Computed values

rocksalt scandium arsenide, free holes / HSE06 with spin–orbit coupling / thermopower at 300 K for a doping level of 1e+18 cm⁻³: -5 μV/K / thermopower at 300 K for a doping level of 1e+19 cm⁻³: -5 μV/K / thermopower at 300 K for a doping level of 1e+20 cm⁻³: -5 μV/K / thermopower at 300 K for a doping level of 1e+21 cm⁻³: 0 μV/K
scandium trihydride (#225), free holes / HSE06 with spin–orbit coupling / thermopower at 300 K for a doping level of 1e+18 cm⁻³: -8 μV/K / thermopower at 300 K for a doping level of 1e+19 cm⁻³: -8 μV/K / thermopower at 300 K for a doping level of 1e+20 cm⁻³: -7 μV/K / thermopower at 300 K for a doping level of 1e+21 cm⁻³: -4 μV/K
Ag1 B1 Ge1 O4 (#82), free holes / r²SCAN with spin–orbit coupling / thermopower at 300 K for a doping level of 1e+18 cm⁻³: 768 μV/K / thermopower at 300 K for a doping level of 1e+19 cm⁻³: 570 μV/K / thermopower at 300 K for a doping level of 1e+20 cm⁻³: 373 μV/K / thermopower at 300 K for a doping level of 1e+21 cm⁻³: 188 μV/K
Nb9 O25 V1 (#82), free carriers (electrons) / r²SCAN with spin–orbit coupling / thermopower at 300 K for a doping level of 1e+18 cm⁻³: -590 μV/K / thermopower at 300 K for a doping level of 1e+19 cm⁻³: -392 μV/K / thermopower at 300 K for a doping level of 1e+20 cm⁻³: -190 μV/K / thermopower at 300 K for a doping level of 1e+21 cm⁻³: -23 μV/K
lithium tellurite (#15), free carriers (electrons) / r²SCAN with spin–orbit coupling / thermopower at 300 K for a doping level of 1e+18 cm⁻³: -632 μV/K / thermopower at 300 K for a doping level of 1e+19 cm⁻³: -434 μV/K / thermopower at 300 K for a doping level of 1e+20 cm⁻³: -236 μV/K / thermopower at 300 K for a doping level of 1e+21 cm⁻³: -55 μV/K
N3 V1 Zn2 (#36), free carriers (electrons) / HSE06 with spin–orbit coupling / thermopower at 300 K for a doping level of 1e+18 cm⁻³: -465 μV/K / thermopower at 300 K for a doping level of 1e+19 cm⁻³: -271 μV/K / thermopower at 300 K for a doping level of 1e+20 cm⁻³: -105 μV/K / thermopower at 300 K for a doping level of 1e+21 cm⁻³: -29 μV/K
Bi3CuS5 (C2/m), electrons / r²SCAN with spin–orbit coupling (remark: The undoped crystal's own electrons and holes change the coefficient by 10 μV/K or more up to 10¹⁹ per cm³ at 300 K, up to 10²⁰ at 600 K and up to 10²⁰ at 900 K, and the second set's often at heavier doping and lower temperature too. Those values hang on the gap, and on giving electrons and holes the same relaxation time. r2SCAN usually makes a gap too narrow. HSE06 gives these bands a gap of 0.38 eV) / thermopower at 300 K for a doping level of 1e+18 cm⁻³: -74 μV/K / thermopower at 300 K for a doping level of 1e+19 cm⁻³: -169 μV/K / thermopower at 300 K for a doping level of 1e+20 cm⁻³: -86 μV/K / thermopower at 300 K for a doping level of 1e+21 cm⁻³: -20 μV/K
SrV2O6 (P-31m), holes / r²SCAN with spin–orbit coupling / thermopower at 300 K for a doping level of 1e+18 cm⁻³: 646 μV/K / thermopower at 300 K for a doping level of 1e+19 cm⁻³: 451 μV/K / thermopower at 300 K for a doping level of 1e+20 cm⁻³: 278 μV/K / thermopower at 300 K for a doping level of 1e+21 cm⁻³: 147 μV/K
Se5 Sn1 Sr4 (#79), free holes / r²SCAN with spin–orbit coupling / thermopower at 300 K for a doping level of 1e+18 cm⁻³: 618 μV/K / thermopower at 300 K for a doping level of 1e+19 cm⁻³: 420 μV/K / thermopower at 300 K for a doping level of 1e+20 cm⁻³: 220 μV/K / thermopower at 300 K for a doping level of 1e+21 cm⁻³: 24 μV/K
S3 Se1 Si2 (#8), free holes / HSE06 with spin–orbit coupling / thermopower at 300 K for a doping level of 1e+18 cm⁻³: 636 μV/K / thermopower at 300 K for a doping level of 1e+19 cm⁻³: 438 μV/K / thermopower at 300 K for a doping level of 1e+20 cm⁻³: 246 μV/K / thermopower at 300 K for a doping level of 1e+21 cm⁻³: 77 μV/K
LiYMo2O8 (P-1), electrons / r²SCAN with spin–orbit coupling (remark: The electrons are so heavy that they may hop rather than move in bands, which the calculation assumes) / thermopower at 300 K for a doping level of 1e+18 cm⁻³: -779 μV/K / thermopower at 300 K for a doping level of 1e+19 cm⁻³: -581 μV/K / thermopower at 300 K for a doping level of 1e+20 cm⁻³: -382 μV/K / thermopower at 300 K for a doping level of 1e+21 cm⁻³: -182 μV/K
AlSiSe (R-3m), electrons / r²SCAN with spin–orbit coupling / thermopower at 300 K for a doping level of 1e+18 cm⁻³: -548 μV/K / thermopower at 300 K for a doping level of 1e+19 cm⁻³: -350 μV/K / thermopower at 300 K for a doping level of 1e+20 cm⁻³: -163 μV/K / thermopower at 300 K for a doping level of 1e+21 cm⁻³: -39 μV/K
cesium telluride (#62), free holes / HSE06 with spin–orbit coupling / thermopower at 300 K for a doping level of 1e+18 cm⁻³: 567 μV/K / thermopower at 300 K for a doping level of 1e+19 cm⁻³: 372 μV/K / thermopower at 300 K for a doping level of 1e+20 cm⁻³: 197 μV/K / thermopower at 300 K for a doping level of 1e+21 cm⁻³: 74 μV/K
Be4 Se1 Te3 (#115), free carriers (electrons) / r²SCAN with spin–orbit coupling / thermopower at 300 K for a doping level of 1e+18 cm⁻³: -409 μV/K / thermopower at 300 K for a doping level of 1e+19 cm⁻³: -223 μV/K / thermopower at 300 K for a doping level of 1e+20 cm⁻³: -98 μV/K / thermopower at 300 K for a doping level of 1e+21 cm⁻³: -30 μV/K
Ag3TaSe2S2 (Cmm2), holes / r²SCAN with spin–orbit coupling / thermopower at 300 K for a doping level of 1e+18 cm⁻³: 533 μV/K / thermopower at 300 K for a doping level of 1e+19 cm⁻³: 341 μV/K / thermopower at 300 K for a doping level of 1e+20 cm⁻³: 183 μV/K / thermopower at 300 K for a doping level of 1e+21 cm⁻³: 70 μV/K
cubic perovskite rubidium lead trichloride (#221), free holes / r²SCAN with spin–orbit coupling / thermopower at 300 K for a doping level of 1e+18 cm⁻³: 266 μV/K / thermopower at 300 K for a doping level of 1e+19 cm⁻³: 103 μV/K / thermopower at 300 K for a doping level of 1e+20 cm⁻³: 31 μV/K
Cu1 Ga1 Se1 Te1 (#9), free carriers (electrons) / r²SCAN with spin–orbit coupling (remark: The undoped crystal's own electrons and holes change the coefficient by 10 μV/K or more up to 10¹⁸ per cm³ at 900 K, and the second set's often at heavier doping and lower temperature too. Those values hang on the gap, and on giving electrons and holes the same relaxation time. r2SCAN usually makes a gap too narrow. HSE06 gives these bands a gap of 1.26 eV) / thermopower at 300 K for a doping level of 1e+18 cm⁻³: -185 μV/K / thermopower at 300 K for a doping level of 1e+19 cm⁻³: -62 μV/K / thermopower at 300 K for a doping level of 1e+20 cm⁻³: -51 μV/K
hafnium triselenide (#11), free holes / r²SCAN with spin–orbit coupling (remark: The undoped crystal's own electrons and holes change the coefficient by 10 μV/K or more up to 10¹⁹ per cm³ at 600 K and up to 10²⁰ at 900 K, and the second set's often at heavier doping and lower temperature too. Those values, of which some even have their sign reversed, hang on the gap, and on giving electrons and holes the same relaxation time. r2SCAN usually makes a gap too narrow. HSE06 gives these bands a gap of 0.79 eV) / thermopower at 300 K for a doping level of 1e+18 cm⁻³: 503 μV/K / thermopower at 300 K for a doping level of 1e+19 cm⁻³: 309 μV/K / thermopower at 300 K for a doping level of 1e+20 cm⁻³: 138 μV/K / thermopower at 300 K for a doping level of 1e+21 cm⁻³: 40 μV/K
Ba1 F1 Se2 Y1 (#123), free carriers (electrons) / HSE06 with spin–orbit coupling / thermopower at 300 K for a doping level of 1e+18 cm⁻³: -390 μV/K / thermopower at 300 K for a doping level of 1e+19 cm⁻³: -201 μV/K / thermopower at 300 K for a doping level of 1e+20 cm⁻³: -63 μV/K
Sn1 Sr2 Te3 (#71), free holes / HSE06 with spin–orbit coupling / thermopower at 300 K for a doping level of 1e+18 cm⁻³: 628 μV/K / thermopower at 300 K for a doping level of 1e+19 cm⁻³: 430 μV/K / thermopower at 300 K for a doping level of 1e+20 cm⁻³: 236 μV/K / thermopower at 300 K for a doping level of 1e+21 cm⁻³: 40 μV/K
As4 Be1 Cd1 Sn2 (#121), free holes / HSE06 with spin–orbit coupling / thermopower at 300 K for a doping level of 1e+18 cm⁻³: 399 μV/K / thermopower at 300 K for a doping level of 1e+19 cm⁻³: 230 μV/K / thermopower at 300 K for a doping level of 1e+20 cm⁻³: 106 μV/K / thermopower at 300 K for a doping level of 1e+21 cm⁻³: 39 μV/K
Cu2 Ge1 S1 Te3 Zn1 (#8), free carriers (electrons) / HSE06 with spin–orbit coupling / thermopower at 300 K for a doping level of 1e+18 cm⁻³: -309 μV/K / thermopower at 300 K for a doping level of 1e+19 cm⁻³: -134 μV/K / thermopower at 300 K for a doping level of 1e+20 cm⁻³: -59 μV/K
Ca3SiO (Pnma), electrons / r²SCAN with spin–orbit coupling (remark: The undoped crystal's own electrons and holes change the coefficient by 10 μV/K or more up to 10¹⁸ per cm³ at 600 K and up to 10¹⁹ at 900 K, and the second set's often at heavier doping and lower temperature too. Those values, of which some even have their sign reversed, hang on the gap, and on giving electrons and holes the same relaxation time. r2SCAN usually makes a gap too narrow. HSE06 gives these bands a gap of 0.62 eV) / thermopower at 300 K for a doping level of 1e+18 cm⁻³: -349 μV/K / thermopower at 300 K for a doping level of 1e+19 cm⁻³: -168 μV/K / thermopower at 300 K for a doping level of 1e+20 cm⁻³: -58 μV/K
cubic titanium pyrophosphate (#205), free holes / HSE06 with spin–orbit coupling (remark: The holes are so heavy that they may hop rather than move in bands, which the calculation assumes) / thermopower at 300 K for a doping level of 1e+18 cm⁻³: 793 μV/K / thermopower at 300 K for a doping level of 1e+19 cm⁻³: 595 μV/K / thermopower at 300 K for a doping level of 1e+20 cm⁻³: 396 μV/K / thermopower at 300 K for a doping level of 1e+21 cm⁻³: 196 μV/K
As3 Cd2 Sb1 Sn2 (#5), free carriers (electrons) / HSE06 with spin–orbit coupling / thermopower at 300 K for a doping level of 1e+18 cm⁻³: -77 μV/K / thermopower at 300 K for a doping level of 1e+19 cm⁻³: -33 μV/K
Cd1 Mg1 Te2 (#122), free holes / HSE06 with spin–orbit coupling / thermopower at 300 K for a doping level of 1e+18 cm⁻³: 506 μV/K / thermopower at 300 K for a doping level of 1e+19 cm⁻³: 310 μV/K / thermopower at 300 K for a doping level of 1e+20 cm⁻³: 134 μV/K / thermopower at 300 K for a doping level of 1e+21 cm⁻³: 39 μV/K
S1 Te4 Zn5 (#44), free holes / HSE06 with spin–orbit coupling / thermopower at 300 K for a doping level of 1e+18 cm⁻³: 433 μV/K / thermopower at 300 K for a doping level of 1e+19 cm⁻³: 245 μV/K / thermopower at 300 K for a doping level of 1e+20 cm⁻³: 83 μV/K / thermopower at 300 K for a doping level of 1e+21 cm⁻³: 23 μV/K
LuSF (R-3m), holes / r²SCAN with spin–orbit coupling / thermopower at 300 K for a doping level of 1e+18 cm⁻³: 469 μV/K / thermopower at 300 K for a doping level of 1e+19 cm⁻³: 279 μV/K / thermopower at 300 K for a doping level of 1e+20 cm⁻³: 137 μV/K / thermopower at 300 K for a doping level of 1e+21 cm⁻³: 47 μV/K
Bi10 Mo3 O24 (#5), free holes / r²SCAN with spin–orbit coupling (remark: The holes are so heavy that they may hop rather than move in bands, which the calculation assumes) / thermopower at 300 K for a doping level of 1e+18 cm⁻³: 729 μV/K / thermopower at 300 K for a doping level of 1e+19 cm⁻³: 531 μV/K / thermopower at 300 K for a doping level of 1e+20 cm⁻³: 332 μV/K / thermopower at 300 K for a doping level of 1e+21 cm⁻³: 130 μV/K
S3 Sr2 Zn1 (#62), free carriers (electrons) / r²SCAN with spin–orbit coupling / thermopower at 300 K for a doping level of 1e+18 cm⁻³: -413 μV/K / thermopower at 300 K for a doping level of 1e+19 cm⁻³: -222 μV/K / thermopower at 300 K for a doping level of 1e+20 cm⁻³: -76 μV/K
B1 La3 O3 S3 (#2), free holes / HSE06 with spin–orbit coupling / thermopower at 300 K for a doping level of 1e+18 cm⁻³: 513 μV/K / thermopower at 300 K for a doping level of 1e+19 cm⁻³: 319 μV/K / thermopower at 300 K for a doping level of 1e+20 cm⁻³: 151 μV/K / thermopower at 300 K for a doping level of 1e+21 cm⁻³: 38 μV/K
Na1 Nb1 S2 (#194), free holes / HSE06 with spin–orbit coupling / thermopower at 300 K for a doping level of 1e+18 cm⁻³: 429 μV/K / thermopower at 300 K for a doping level of 1e+19 cm⁻³: 236 μV/K / thermopower at 300 K for a doping level of 1e+21 cm⁻³: 44 μV/K